Computed values

Ba₃C₃CoN₃ (space group P6₃/m), temperature: 300, carriers: electrons, doping: 19 / DFT-r2SCAN / AMSET peak σS² along the most favourable axis divided by σS² along the least favourable axis at equal n-type doping and 300 K: 1.3 / ZT at optimal n-type doping (T = 300 K, assumed κ_L): 0.15 / conduction-band deformation potential: 1.1 eV / AMSET input high-frequency relative permittivity: 6.2 / AMSET input static dielectric constant ε_0: 13.9 / effective PO phonon energy ħω_PO: 30 meV